## Ca₂Ni₂ZnPb₆ (Cmcm)
DFT-PBE results
volume of the conventional unit cell: 1164 Å³
number of atoms in the cell: 44

## SnH (R3̄m)
HSE06+D3 results
remark: doubtful: it relaxed to a cell whose proportions differ from the given one's by over 8%
volume of the conventional unit cell (hexagonal axes): 250.8 Å³
number of formula units Z: 6